{"formula": "Cu₂CdSiSe₂Te₂", "sg": "Fmm2", "xc": "vdW-DF3-opt2", "formation enthalpy [eV per atom]": -0.21}
{"formula": "Cs₂TaBrCl₃I₂", "sg": "Fmm2", "xc": "DFT (r2SCAN)", "volume per atom [Å3/atom]": 36.8}